* Sr5In9 (space group R-3m): r2SCAN g(EF) 0.38 per eV per atom
* YAu5Al2 (space group Immm): r2SCAN D(EF) with spin-orbit interaction 0.32 per eV per atom